[r2SCAN+rVV10] half-Heusler BiPdCe: vibrational entropy (50 K) = 21.6 J/(mol K), vibrational entropy (100 K) = 58.2 J/(mol K), vibrational entropy (200 K) = 105.3 J/(mol K), vibrational entropy (298 K) = 134.1 J/(mol K), vibrational entropy (600 K) = 186.0 J/(mol K), vibrational entropy (1000 K) = 224.1 J/(mol K)
[r2SCAN+rVV10] Bi2Sr3Se6 in R-3m, no. 166: vibrational entropy (50 K) = 75 J/(mol K), vibrational entropy (100 K) = 197 J/(mol K), vibrational entropy (200 K) = 365 J/(mol K), vibrational entropy (298 K) = 470 J/(mol K), vibrational entropy (600 K) = 659 J/(mol K), vibrational entropy (1000 K) = 799 J/(mol K)
[r2SCAN+U+rVV10] Sn2MnI6 in P-31m, no. 162: vibrational entropy (50 K) = 116.1 J/(mol K), vibrational entropy (100 K) = 239.4 J/(mol K), vibrational entropy (200 K) = 385.2 J/(mol K), vibrational entropy (298 K) = 473.4 J/(mol K), vibrational entropy (600 K) = 629.1 J/(mol K), vibrational entropy (1000 K) = 743.4 J/(mol K)
[r2SCAN+rVV10] WSe2 in P-6m2, no. 187: vibrational entropy (50 K) = 8.1 J/(mol K), vibrational entropy (100 K) = 27.9 J/(mol K), vibrational entropy (200 K) = 65.1 J/(mol K), vibrational entropy (298 K) = 91.8 J/(mol K), vibrational entropy (600 K) = 141.9 J/(mol K), vibrational entropy (1000 K) = 179.7 J/(mol K); vs measured: WSe2 (P63/mmc): standard entropy = 89.9 J/(mol K) (powder, 298.15 K, heat capacity extrapolated from 60 K to 0 K, uncertain, heat capacity integration)
[r2SCAN+rVV10] Ca3BiP in Pnma: vibrational entropy (50 K) = 30.0 J/(mol K), vibrational entropy (100 K) = 75.0 J/(mol K), vibrational entropy (200 K) = 143.0 J/(mol K), vibrational entropy (298 K) = 188.5 J/(mol K), vibrational entropy (600 K) = 273.0 J/(mol K), vibrational entropy (1000 K) = 336.0 J/(mol K)
[r2SCAN+U] V4Co3CaO12 in P1, no. 1: vibrational entropy (50 K) = 22 J/(mol K), vibrational entropy (100 K) = 84 J/(mol K), vibrational entropy (200 K) = 238 J/(mol K), vibrational entropy (298 K) = 374 J/(mol K), vibrational entropy (600 K) = 676 J/(mol K), vibrational entropy (1000 K) = 920 J/(mol K)
[DFT-r2SCAN] ordered Hg0.5Zn0.5S in I-42d, no. 122: vibrational entropy (50 K) = 14.4 J/(mol K), vibrational entropy (100 K) = 30.2 J/(mol K), vibrational entropy (200 K) = 55.4 J/(mol K), vibrational entropy (298 K) = 73.0 J/(mol K), vibrational entropy (600 K) = 106.4 J/(mol K), vibrational entropy (1000 K) = 131.6 J/(mol K)
[DFT-r2SCAN] Be2ZnTe3 in Cc, no. 9: vibrational entropy (50 K) = 24.0 J/(mol K), vibrational entropy (100 K) = 68.4 J/(mol K), vibrational entropy (200 K) = 136.8 J/(mol K), vibrational entropy (298 K) = 186.6 J/(mol K), vibrational entropy (600 K) = 283.8 J/(mol K), vibrational entropy (1000 K) = 358.8 J/(mol K)
[r2SCAN+rVV10] CuAg3I4 in I-42m, no. 121: vibrational entropy (50 K) = 117.6 J/(mol K), vibrational entropy (100 K) = 221.6 J/(mol K), vibrational entropy (200 K) = 349.6 J/(mol K), vibrational entropy (298 K) = 427.2 J/(mol K), vibrational entropy (600 K) = 565.6 J/(mol K), vibrational entropy (1000 K) = 667.2 J/(mol K)
[r2SCAN+U] TiNdO3 in Pnma, no. 62: vibrational entropy (50 K) = 6.5 J/(mol K), vibrational entropy (100 K) = 24.5 J/(mol K), vibrational entropy (200 K) = 66.5 J/(mol K), vibrational entropy (298 K) = 103.0 J/(mol K), vibrational entropy (600 K) = 180.0 J/(mol K), vibrational entropy (1000 K) = 241.5 J/(mol K)
[DFT-r2SCAN] Nd2O4 in C2/m, no. 12: vibrational entropy (50 K) = 8.4 J/(mol K), vibrational entropy (100 K) = 33.0 J/(mol K), vibrational entropy (200 K) = 87.0 J/(mol K), vibrational entropy (298 K) = 132.0 J/(mol K), vibrational entropy (600 K) = 224.4 J/(mol K), vibrational entropy (1000 K) = 298.2 J/(mol K)
[r2SCAN+rVV10] C6H4LiNO3 in C2/c, no. 15: vibrational entropy (50 K) = 20 J/(mol K), vibrational entropy (100 K) = 51 J/(mol K), vibrational entropy (200 K) = 110 J/(mol K), vibrational entropy (298 K) = 164 J/(mol K), vibrational entropy (600 K) = 306 J/(mol K), vibrational entropy (1000 K) = 448 J/(mol K)
[DFT-r2SCAN] TaGaBa2O6 in Fm-3m, no. 225: vibrational entropy (50 K) = 14 J/(mol K), vibrational entropy (100 K) = 57 J/(mol K), vibrational entropy (200 K) = 148 J/(mol K), vibrational entropy (298 K) = 223 J/(mol K), vibrational entropy (600 K) = 378 J/(mol K), vibrational entropy (1000 K) = 500 J/(mol K)
[DFT-r2SCAN] ordered Hf0.25Ti0.75N in Pm-3m, no. 221: vibrational entropy (50 K) = 1.2 J/(mol K), vibrational entropy (100 K) = 7.0 J/(mol K), vibrational entropy (200 K) = 22.0 J/(mol K), vibrational entropy (298 K) = 35.6 J/(mol K), vibrational entropy (600 K) = 65.4 J/(mol K), vibrational entropy (1000 K) = 89.8 J/(mol K)
[DFT-r2SCAN] half-Heusler CoVGe: vibrational entropy (50 K) = 2.7 J/(mol K), vibrational entropy (100 K) = 15.3 J/(mol K), vibrational entropy (200 K) = 47.1 J/(mol K), vibrational entropy (298 K) = 72.0 J/(mol K), vibrational entropy (600 K) = 121.2 J/(mol K), vibrational entropy (1000 K) = 158.7 J/(mol K)
[DFT-r2SCAN] Sr2Hf3O8 in C2/m: vibrational entropy (50 K) = 23 J/(mol K), vibrational entropy (100 K) = 79 J/(mol K), vibrational entropy (200 K) = 191 J/(mol K), vibrational entropy (298 K) = 285 J/(mol K), vibrational entropy (600 K) = 484 J/(mol K), vibrational entropy (1000 K) = 642 J/(mol K)
[DFT-r2SCAN] La3Cu3Sb4 in I-43d: vibrational entropy (50 K) = 51 J/(mol K), vibrational entropy (100 K) = 159 J/(mol K), vibrational entropy (200 K) = 311 J/(mol K), vibrational entropy (298 K) = 406 J/(mol K), vibrational entropy (600 K) = 578 J/(mol K), vibrational entropy (1000 K) = 705 J/(mol K)
[r2SCAN+rVV10] ordered In0.5Al0.5Sb in R3m, no. 160: vibrational entropy (50 K) = 13.0 J/(mol K), vibrational entropy (100 K) = 30.8 J/(mol K), vibrational entropy (200 K) = 57.8 J/(mol K), vibrational entropy (298 K) = 76.0 J/(mol K), vibrational entropy (600 K) = 109.8 J/(mol K), vibrational entropy (1000 K) = 135.0 J/(mol K)
[DFT-r2SCAN] MgH2Se2O6 in P21/c, no. 14: vibrational entropy (50 K) = 18 J/(mol K), vibrational entropy (100 K) = 56 J/(mol K), vibrational entropy (200 K) = 131 J/(mol K), vibrational entropy (298 K) = 194 J/(mol K), vibrational entropy (600 K) = 336 J/(mol K), vibrational entropy (1000 K) = 458 J/(mol K)
[r2SCAN+U] AlFeLa2O6 in R-3, no. 148: vibrational entropy (50 K) = 14 J/(mol K), vibrational entropy (100 K) = 51 J/(mol K), vibrational entropy (200 K) = 133 J/(mol K), vibrational entropy (298 K) = 204 J/(mol K), vibrational entropy (600 K) = 356 J/(mol K), vibrational entropy (1000 K) = 478 J/(mol K)
[r2SCAN+U] Y2CoTiO6 in P21/c: vibrational entropy (50 K) = 9 J/(mol K), vibrational entropy (100 K) = 42 J/(mol K), vibrational entropy (200 K) = 121 J/(mol K), vibrational entropy (298 K) = 192 J/(mol K), vibrational entropy (600 K) = 344 J/(mol K), vibrational entropy (1000 K) = 467 J/(mol K)
[r2SCAN+U] CrAl3Zn2O8 in R-3m, no. 166: vibrational entropy (50 K) = 4 J/(mol K), vibrational entropy (100 K) = 29 J/(mol K), vibrational entropy (200 K) = 106 J/(mol K), vibrational entropy (298 K) = 189 J/(mol K), vibrational entropy (600 K) = 386 J/(mol K), vibrational entropy (1000 K) = 553 J/(mol K)
[DFT-r2SCAN] δ′-SrSiO3 in P21/c, no. 14: vibrational entropy (50 K) = 7.0 J/(mol K), vibrational entropy (100 K) = 26.0 J/(mol K), vibrational entropy (200 K) = 64.0 J/(mol K), vibrational entropy (298 K) = 95.0 J/(mol K), vibrational entropy (600 K) = 165.0 J/(mol K), vibrational entropy (1000 K) = 224.0 J/(mol K); vs measured: SrSiO3 (C2/c): standard entropy = 23 cal/(mol K) (298 K)
[DFT-r2SCAN] MoNa3O3F3 in R3, no. 146: vibrational entropy (50 K) = 16 J/(mol K), vibrational entropy (100 K) = 61 J/(mol K), vibrational entropy (200 K) = 157 J/(mol K), vibrational entropy (298 K) = 233 J/(mol K), vibrational entropy (600 K) = 387 J/(mol K), vibrational entropy (1000 K) = 510 J/(mol K)